O12Re2Y5 in C2/m, #12, gap: own, wavelength: 365, period: 100, width: 30, height: 150; r2SCAN, with independent particles; film refractive index at 365 nm: 2.45; extinction coefficient k of the film at 365 nm: 0.21